Mo2TaCN2 (space group Cm, No. 8) / GGA-PBEsol / volume of the conventional unit cell 123.2 Å³ / number of atoms in the cell 12